Computed values

Crystal, Space group, Method, K 3p orbital occupancy per atom, DOS-weighted average of E − E_VBM over occupied K 3p states [eV], Sn 5s orbital occupancy per atom, DOS-weighted average of E − E_VBM over occupied Sn 5s states [eV], Sn 5p orbital occupancy per atom, Sb 5s orbital occupancy per atom
KSnSbTe3, P21/m, r2SCAN+rVV10, 6.0, -14.78, 1.7, -6.68, 2.3, 2.0